First-principles data

According to r²SCAN, CoRuP (space group P4/nmm) has a volume of the unit cell of 70.98 Å³ and a number of atoms in the cell of 6.
At the GGA-PBE level, Sc₂YAlO₆ (space group R3) shows a volume of the unit cell (hexagonal axes) of 344.4 Å³ and a number of formula units Z of 3.
At the r²SCAN level, Th₃Ge₂ (space group P4/mbm) shows a volume of the unit cell (Z = 2) of 266.1 Å³.
According to r2SCANh, AgBe2AlS4 (space group Pc) has a volume of the unit cell of 280.0 Å³ and a number of formula units Z of 2.
At the GGA-PBE level, Sn₃N₄ (space group I-43d) shows a volume of the unit cell (Z = 4) of 428.2 Å³ and a volume per atom of 15.29 Å³.
According to r²SCAN, Sr₂Ge (space group Fm-3m) has a volume of the unit cell of 446.6 Å³, a number of formula units Z of 4 and a volume per atom of 37.22 Å³.
At the r²SCAN level, CaNiAsN (space group P4/nmm) shows a volume of the unit cell (Z = 2) of 118.0 Å³ and a volume per atom of 14.75 Å³.
At the MACE-MPA-0 (machine-learned potential) level, La₃SbBi₂ (space group P-3m1) shows a volume of the unit cell of 219.4 Å³ and a number of atoms in the cell of 6.
According to GGA-PBEsol, Ag12Sn3Sb (space group Pmm2) has a volume of the unit cell of 292.2 Å³, a number of formula units Z of 1 and a volume per atom of 18.26 Å³.
At the r²SCAN level, Cd3Zn2Te5 (space group R3m) shows a volume of the unit cell (hexagonal axes) of 975.8 Å³ and a number of formula units Z of 3.
At the r²SCAN level, TaN (space group P6₃mc) shows a volume of the unit cell (Z = 2) of 51.79 Å³.
According to r2SCAN+D4, C₈H₂₄Al₂N₂ (space group P2₁/c) has a volume of the unit cell (72 atoms) of 642.0 Å³ and a volume per atom of 8.916 Å³.
According to PET-MAD-S 1.6+D3(BJ) (machine-learned potential), ZnSeF (space group C2) has a volume of the unit cell (Z = 4) of 240.2 Å³ and a volume per atom of 20.02 Å³.
According to r²SCAN, RbLiMoO₄ (space group P31c) has a volume of the unit cell (14 atoms) of 251.1 Å³.
According to r²SCAN, Sn₂C₃Si₃ (space group Cm) has a volume of the unit cell of 245.4 Å³ and a number of atoms in the cell of 16.
According to GGA-PBE, Al6N4AsP (space group Cm) has a volume of the unit cell (Z = 2) of 325.5 Å³.
According to CHGNet 0.3.0 (machine-learned potential), ScGaO₃ (space group Pnma) has a volume of the unit cell (20 atoms) of 207.6 Å³ and a volume per atom of 10.38 Å³.
At the SOGGA level, RhCo₃Al₄ (space group P4/mmm) shows a volume of the unit cell of 93.50 Å³, a number of atoms in the cell of 8 and a volume per atom of 11.69 Å³.
According to r²SCAN, KSb₃O₅ (space group P2₁/c) has a volume of the unit cell of 686.9 Å³ and a number of atoms in the cell of 36.
According to r²SCAN, KLaZrSnO₆ (space group P-42₁m) has a volume of the unit cell of 271.8 Å³, a number of atoms in the cell of 20 and a volume per atom of 13.59 Å³.
At the GGA-PBEsol level, Sc₂NiGa (space group P4/mmm) shows a volume of the unit cell of 66.85 Å³ and a number of formula units Z of 1.
According to GGA-PBEsol, CsSrTeF (space group P4/nmm) has a volume of the unit cell (8 atoms) of 242.8 Å³.
According to HSE, PbTi₁₆Ge₇O₄₈ (space group P222) has a volume of the unit cell (Z = 1) of 1436 Å³.
At the PBEsol+U level, ScPt₃Ge (space group P4mm) shows a volume of the unit cell of 89.22 Å³, a number of formula units Z of 1 and a volume per atom of 17.84 Å³.